Computed values

Formula; Symmetry; Functional; Result
SnSi₃; P4̄m2; PBEsol; "density 3.627 g/cm³; mean distance to the nearest neighbour 2.432 Å; lattice constant a 4.024 Å; lattice constant c 5.738 Å; mean distance from the Sn site to its 4 nearest neighbours 2.556 Å"
AgMo₃; Pm3̄m; r2SCAN; volume 15.7 Å³/atom